DFT results

r²SCAN+rVV10 predicts that I41/amd ZrSiO4(100) on R-3m NaErS2(0001) has a work of separation of 0.343 J/m^2, a closest atomic contact across the interface of 2.35 angstrom and an interface dipole Δ of 0.581 eV.
r2SCAN predicts that Ce3PuO8 [R-3m] has a volume per atom of 13.3 Å³ per atom.
r²SCAN+rVV10 predicts that Mn2Ga2S5 [P-3m1] has a percent a-axis strain at 1% volumetric strain of 0.21 and a percent change in lattice parameter c per 1% change in volume of 0.59.
r²SCAN+rVV10 gives tetragonal PbSnTe6Tl8 [I4/m] a volume per atom of 32.0 Å³ per atom.
PBEsol gives Al2Ga2S5Se [C2] (+1.5% biaxial strain in the (001) plane, other dimensions held) (remark: doubtful: two programs disagree under PBEsol) a strain-induced change in total energy of 5.382 meV/atom.
HSE06 predicts that monoclinic GaInN4Sc2 [P2/m] has a calculated direct band gap of 3.050 eV.
r2SCAN predicts that orthorhombic InO5RuSr [Fmmm] has a magnetic moment of 0.00 Bohr magnetons per atom.
r2SCAN predicts that monoclinic BS3Tl [Cc] has a VB1–VB2 splitting of 0.48 eV.